Calculated properties

At the DFT (r2SCAN) level, Ag4Au4Bi in I4/mmm shows a theoretical energy band gap of 0.00 eV.
At the SG4 level, trigonal Ti3NbGa2N2 in P3m1 shows a density of states N(E) averaged over approximately EF ± 0.2 eV of 0.481 states/eV per atom.